Computed values

When B2 Be2 Ca1 F1 Na1 O6 in Cc, monoclinic is calculated with r²SCAN, the refractive index with the optical electric field at polar angle 1° from the z-axis and azimuthal angle 0° from the x-axis is 1.547, the refractive index with the optical electric field at polar angle 89° from the z-axis and azimuthal angle 180° from the x-axis is 1.622 and the refractive index for light polarized along the b axis is 1.625.